First-principles data

vdW-DF-cx predicts that SrCu2Zn [R-3m] has a V/N of 19.9 Å^3/atom.
PBEsol gives Sr4As2N [I4/mmm] (remark: without LO-TO splitting) a maximum zone-center phonon frequency (no LO-TO splitting) of 390 1/cm.
r2SCAN predicts that Cd2SeTe (001) covered by NbRh has an energy per unit interface area of 0.75 J/m^2.
r2SCAN+rVV10 predicts that KLi2I3 [P-4m2] has an electron density-of-states effective mass of 0.35 m_e, a N_c at 300 K of 5.2e+18 cm^-3, a gap to the next-higher conduction band of 0.46 eV, an effective mass of a hole (m*_h) of 1.4 m_e, a density-of-states mass m_d* for holes of 6.2 m_e and a VB effective density of states at 300 K of 3.8e+20 cm^-3.